{"compound": "Hf4MoPd", "space_group": "P4/mmm, no. 123", "method": "vdW-DF3-opt1", "remark": "doubtful: it includes the strain energy of another functional's geometry", "E_f [eV atom⁻¹]": -0.25}
{"compound": "Tl4Pb2Bi", "space_group": "Immm", "method": "r²SCAN", "E_f [eV atom⁻¹]": 0.00}